{"formula": "monoclinic EuGeBr4", "sg": "C2", "case": "151Eu Mössbauer spectroscopy", "xc": "r2SCAN+rVV10", "isomer shift against EuF3 (Eu) [mm/s]": -13.4, "quadrupole coupling (Eu) [mm/s]": 7.68, "field gradient Vzz (Eu) [×10²¹ V/m²]": 6.11, "field gradient's asymmetry (Eu)": 0.17}